Task: estimate the PBEsol+DMFT result for W2RuPt (P4/mmm).
Answer: electronic heat capacity coefficient 5.400 mJ/(mol K²)

Task: estimate the r2SCAN result for CaNi5Sn (Pnma).
Answer: convex hull distance ΔE_hull 43 meV per atom, cohesive energy E_c 4.26 eV atom⁻¹, density of states at the Fermi level 0.83 per eV per atom, bare Sommerfeld coefficient 13.79 mJ/(mol K²), density 7.63 g/cm3 and spin-orbit-corrected formation energy per atom -0.172 eV atom⁻¹

Q: What does r2SCAN give for Cr4GaC2As (P-6m2)?
A: The convex hull distance ΔE_hull is 54 meV per atom, the cohesive energy E_c is 4.46 eV atom⁻¹, the density of states at the Fermi level is 0.39 per eV per atom, the bare Sommerfeld coefficient is 7.28 mJ/(mol K²) and the density is 6.54 g/cm3.

Q: What does r2SCAN give for SrCu2F8 (I-4)?
A: The vibrational entropy S_vib at T = 50 K is 37 J/(mol K), the vibrational entropy S_vib at T = 100 K is 101 J/(mol K), the vibrational entropy S_vib at T = 200 K is 210 J/(mol K), the vibrational entropy S_vib at T = 298 K is 294 J/(mol K), the vibrational entropy S_vib at T = 600 K is 465 J/(mol K) and the vibrational entropy S_vib at T = 1000 K is 600 J/(mol K).